Compound  Space group  System  Method  Remark  Result  lab value
rhombohedral NiAg2Cu4 intermetallic  R3m  pressure: 5 GPa  PBEsol+DMFT  -  γ_el 10.647 mJ/(mol K²)  -
tetragonal Zr2N (zirconium nitride)  P4_2/mnm  -  r2SCAN meta-GGA  -  lowest optical-branch frequency at the BZ center (negative for an imaginary mode) 54.34 cm⁻¹; isotropically averaged linear thermal expansion coefficient (TEC) at 300 K 5.682 ppm/°C; Grüneisen coefficient at a temperature of 300 K 1.432; isobaric heat capacity at 300 K 64.38 J/(mol K); 298.15 K entropy 69.81 J/(mol K)  -
MnAl2Ge  Cmcm  -  r²SCAN, quasi-harmonic to first order, at constant pressure, with the electrons' part, if any  -  C_P (r²SCAN, T = 300 K) 92.8 J/(mol K)  -
tetragonal HfZr2TiCu2 intermetallic  P4mm  -  r2SCAN meta-GGA  -  E above hull 13 meV/atom; cohesion energy 5.16 eV atom⁻¹; electronic density of states at the Fermi level N(E_F) 0.54 per eV per atom; Sommerfeld constant without mass enhancement 7.62 mJ/(mol K²); D_calc 8.22 g/cc; spin-orbit-corrected formation energy per atom -0.122 eV atom⁻¹  -
Ru2O5  C2/m  -  PBEsol+DMFT  -  γ_el 6.055 mJ/(mol K²)  -
monoclinic PtBi5 intermetallic  Cm  -  r²SCAN+rVV10  -  E above hull 108 meV/atom; cohesion energy 3.17 eV atom⁻¹; electronic density of states at the Fermi level N(E_F) 0.35 per eV per atom; Sommerfeld constant without mass enhancement 4.92 mJ/(mol K²); D_calc 11.66 g/cc; spin-orbit-corrected formation energy per atom 0.002 eV atom⁻¹  -
amorphous Fe72Cr6Si6B16  -  -  r2SCAN meta-GGA  a learned potential made the glass  vibrational entropy at 300 K 3.03 k_B per atom; zero point energy E_ZP 47.6 meV/atom  -
tetragonal ScPd14Au intermetallic  P4/mmm  -  r2SCAN meta-GGA  -  E above hull 8 meV/atom; cohesion energy 4.29 eV atom⁻¹; electronic density of states at the Fermi level N(E_F) 1.26 per eV per atom; Sommerfeld constant without mass enhancement 47.5 mJ/(mol K²); D_calc 11.78 g/cc; spin-orbit-corrected formation energy per atom -0.243 eV atom⁻¹  -
Ta5Si3N  P63/mcm  -  a learned potential, harmonic, on a structure that the potential relaxed and DFT didn't  -  upper-to-lower edge frequency ratio of the lowest phonon band gap (machine-learning potential, 1 if no gap) 1.33; ZPE (MLIP) 47.0 meV/atom; S_vib (298 K, MLIP) 239.4 J/(mol K)  -
Zr5Ga  P-62m  -  r2SCAN meta-GGA  -  E above hull 117 meV/atom; cohesion energy 5.36 eV atom⁻¹; electronic density of states at the Fermi level N(E_F) 0.76 per eV per atom; Sommerfeld constant without mass enhancement 10.74 mJ/(mol K²); D_calc 6.65 g/cc  -
TiSi2-type TiGe2  -  +1% biaxial strain parallel to (001), zero out-of-plane strain  PBEsol+DMFT  -  γ_el 2.832 mJ/(mol K²)  -
monoclinic RhSi (rhodium silicide)  P2_1/c  -  r2SCAN meta-GGA  -  isochoric molar heat capacity at 50 K 6.6 J/(mol K); isochoric molar heat capacity at 100 K 21.4 J/(mol K); isochoric molar heat capacity at 200 K 38.0 J/(mol K); isochoric molar heat capacity at 298 K 43.8 J/(mol K); isochoric molar heat capacity at 600 K 48.2 J/(mol K); isochoric molar heat capacity at 1000 K 49.2 J/(mol K)  -
tetragonal GaAsO4  I-4  -  DFT (PBEsol)  -  lowest optical-branch frequency at the BZ center (negative for an imaginary mode) 131.7 cm⁻¹; orientationally averaged electronic relative permittivity ε_r,∞ 2.789; isotropically averaged linear thermal expansion coefficient (TEC) at 300 K 4.671 ppm/°C; Grüneisen coefficient at a temperature of 300 K 0.181; isobaric heat capacity at 300 K 107.76 J/(mol K); 298.15 K entropy 125.76 J/(mol K)  GaAsO4 (P3121): heat capacity 118.26 J/(mol K) (298 K)
tetragonal RbRa4F10 (rubidium radium fluoride)  I4/mmm  -  r2SCAN meta-GGA  -  E above hull 58 meV/atom; cohesion energy 4.63 eV atom⁻¹; electronic density of states at the Fermi level N(E_F) 0.96 per eV per atom; Sommerfeld constant without mass enhancement 34.0 mJ/(mol K²); D_calc 5.96 g/cc; spin-orbit-corrected formation energy per atom -3.616 eV atom⁻¹  -
hexagonal CaNbB4 (calcium niobium boride)  P6/mmm  -  PBEsol+DMFT  -  γ_el 5.112 mJ/(mol K²)  -
tetragonal ScGaSn2 intermetallic  P4/mmm  -  r2SCAN meta-GGA  -  E above hull 123 meV/atom; cohesion energy 3.64 eV atom⁻¹; electronic density of states at the Fermi level N(E_F) 0.43 per eV per atom; Sommerfeld constant without mass enhancement 4.04 mJ/(mol K²); D_calc 6.65 g/cc; spin-orbit-corrected formation energy per atom -0.287 eV atom⁻¹  -